DFT results

compound, symmetry, system, functional, remark, result
Ge, -, S on a lattice site neighboring Si on a lattice site, hybrid DFT (HSE06), at or just beyond a band edge in HSE06, (0/−1) acceptor level above the valence band 0.83 eV; (0/−1) acceptor level below the conduction band -0.08 eV
Gd2CoZnAs2O2, P-4m2, -, DFT (r2SCAN), -, distance to the convex hull 51 meV/atom; atomization energy per atom 5.12 eV/atom; density 7.53 g/cm^3